crystal & symmetry & method & result & experiment \\
\hline
Sc$_5$As$_3$ & P6$_3$/mcm & r²SCAN & hull distance 11 meV/atom; cohesive energy per atom 4.83 eV per atom; density of states at the Fermi energy 0.67 per eV per atom; γ$_{band}$ 12.56 mJ/(mol K²); calculated density 4.81 g/cm^3 & - \\
Nb$_2$Ir$_9$Cu & P4/mmm & r²SCAN & hull distance 61 meV/atom; cohesive energy per atom 7.14 eV per atom; density of states at the Fermi energy 0.72 per eV per atom; γ$_{band}$ 20.3 mJ/(mol K²); calculated density 18.91 g/cm^3; formation energy with SOC -0.392 eV per atom & - \\
BaCa$_2$Zn$_2$ & P2$_1$/m & r²SCAN & hull distance 75 meV/atom; cohesive energy per atom 1.96 eV per atom; density of states at the Fermi energy 0.86 per eV per atom; γ$_{band}$ 10.10 mJ/(mol K²); calculated density 3.44 g/cm^3 & - \\
Sr12MgZn6 & Im-3 & r²SCAN & hull distance 21 meV/atom; cohesive energy per atom 1.80 eV per atom; density of states at the Fermi energy 0.63 per eV per atom; γ$_{band}$ 28.3 mJ/(mol K²); calculated density 3.32 g/cm^3 & - \\
AgMn$_3$Sn$_2$S$_8$ & R3m & r²SCAN & hull distance 64 meV/atom; cohesive energy per atom 3.71 eV per atom; density of states at the Fermi energy 0.37 per eV per atom; γ$_{band}$ 12.3 mJ/(mol K²); calculated density 4.31 g/cm^3; formation energy with SOC -0.655 eV per atom & - \\
LaCu2InSn & P4/nmm & r²SCAN & hull distance 0.0 meV/atom; cohesive energy per atom 3.96 eV per atom; density of states at the Fermi energy 0.40 per eV per atom; γ$_{band}$ 4.75 mJ/(mol K²); calculated density 7.76 g/cm^3; formation energy with SOC -0.489 eV per atom & - \\
Pt$_2$SbS$_4$ & I4$_1$/a & r²SCAN & hull distance 61 meV/atom; cohesive energy per atom 4.05 eV per atom; density of states at the Fermi energy 0.32 per eV per atom; γ$_{band}$ 5.32 mJ/(mol K²); calculated density 7.90 g/cm^3; formation energy with SOC -0.364 eV per atom & - \\
La$_3$IrSn$_3$ & C2/m & r²SCAN & hull distance 27 meV/atom; cohesive energy per atom 4.98 eV per atom; density of states at the Fermi energy 0.62 per eV per atom; γ$_{band}$ 10.15 mJ/(mol K²); calculated density 7.98 g/cm^3; formation energy with SOC -0.878 eV per atom & - \\
Y6Sn2AsTe3 & C2/m & r2SCAN+rVV10 & hull distance 11 meV/atom; cohesive energy per atom 5.08 eV per atom; density of states at the Fermi energy 0.21 per eV per atom; γ$_{band}$ 6.0 mJ/(mol K²); calculated density 5.91 g/cm^3; formation energy with SOC -1.449 eV per atom & - \\
MnPu2N2Te2 & C2/m & r²SCAN & hull distance 0.0 meV/atom; cohesive energy per atom 4.69 eV per atom; density of states at the Fermi energy 0.34 per eV per atom; γ$_{band}$ 5.67 mJ/(mol K²); calculated density 9.57 g/cm^3; formation energy with SOC -1.304 eV per atom & - \\
Y$_4$SnAsSe$_2$ & P2/m & r2SCAN+rVV10 & hull distance 24 meV/atom; cohesive energy per atom 5.40 eV per atom; density of states at the Fermi energy 0.24 per eV per atom; γ$_{band}$ 4.56 mJ/(mol K²); calculated density 5.74 g/cm^3; formation energy with SOC -1.734 eV per atom & - \\
Ce$_5$Si$_3$ & I4/mcm & r²SCAN & hull distance 0.0 meV/atom; cohesive energy per atom 4.87 eV per atom; density of states at the Fermi energy 1.16 per eV per atom; γ$_{band}$ 21.84 mJ/(mol K²); calculated density 6.52 g/cm^3 & Sommerfeld coefficient 1248 mJ/(mol K²) (Cr5B3 type, low-temperature value, magnetically ordered state, zero field), density 6.079 g/cm³ (X-ray) \\
Zn$_2$Ni$_9$O$_{13}$ & C2/m & r2SCAN+U & hull distance 91 meV/atom; density of states at the Fermi energy 0.18 per eV per atom; γ$_{band}$ 10.3 mJ/(mol K²); calculated density 6.47 g/cm^3 & - \\
Sc$_3$AuGa$_3$ & Imm2 & r²SCAN & hull distance 48 meV/atom; cohesive energy per atom 4.12 eV per atom; density of states at the Fermi energy 0.55 per eV per atom; γ$_{band}$ 9.03 mJ/(mol K²); calculated density 6.76 g/cm^3; formation energy with SOC -0.700 eV per atom & - \\
V$_2$RhIr & Cmmm & r²SCAN & hull distance 39 meV/atom; cohesive energy per atom 5.97 eV per atom; density of states at the Fermi energy 0.86 per eV per atom; γ$_{band}$ 8.08 mJ/(mol K²); calculated density 12.11 g/cm^3; formation energy with SOC -0.492 eV per atom & - \\
La$_5$Bi$_4$Se & Immm & r2SCAN+rVV10 & hull distance 12 meV/atom; cohesive energy per atom 4.89 eV per atom; density of states at the Fermi energy 0.30 per eV per atom; γ$_{band}$ 7.1 mJ/(mol K²); calculated density 7.70 g/cm^3; formation energy with SOC -1.476 eV per atom & - \\